Calculations on ScMgCuGa (F-43m, #216) with DFT (r2SCAN) yield an energy above hull of 53 meV/atom, a cohesive energy of 3.49 eV/atom, a states at Fermi level of 0.32 per eV per atom, an unenhanced Sommerfeld coefficient of 3.04 mJ/(mol K²) and a density of 4.97 g/cm³.
Calculations on La3FeIn (P4mm, #99) with PBEsol+DMFT yield an electronic heat capacity coefficient γ of 12.890 mJ/(mol K²).
With DFT (r2SCAN), we obtain for V (Pmma, #51) an energy above hull of 74 meV/atom, a cohesive energy of 4.60 eV/atom, a states at Fermi level of 1.21 per eV per atom, an unenhanced Sommerfeld coefficient of 2.86 mJ/(mol K²) and a density of 6.32 g/cm³. In the lab, V (Im-3m) shows a cohesive energy of 5.31 eV per atom. In the lab, V (bcc, Im-3m) shows a Sommerfeld coefficient of 9.8 mJ/(mol K²). In the lab, V (cubic, Im-3m) shows a density of 6110 kg/m³ (298 K).
With PBEsol+DMFT, we obtain for Co3Ag2Cu2 (C2/m, #12) an electronic heat capacity coefficient γ of 83.09 mJ/(mol K²).
Calculations on La5Nb2O12 (C2/m, #12) with PBEsol+DMFT yield an electronic heat capacity coefficient γ of 7.20 mJ/(mol K²).
Calculations on La3RhZn3Ge2 (P-62m, #189) with PBEsol+DMFT yield an electronic heat capacity coefficient γ of 9.801 mJ/(mol K²).
With DFT (r2SCAN), we obtain for Cu3SbF12 (Im-3m, #229) an energy above hull of 71 meV/atom, a cohesive energy of 3.51 eV/atom, a states at Fermi level of 0.37 per eV per atom, an unenhanced Sommerfeld coefficient of 14.1 mJ/(mol K²), a density of 3.86 g/cm³ and a formation energy with spin-orbit coupling of -1.956 eV/atom.
With PBEsol+DMFT, we obtain for FeAgO4 (I4_1/a, #88) an electronic heat capacity coefficient γ of 11.604 mJ/(mol K²).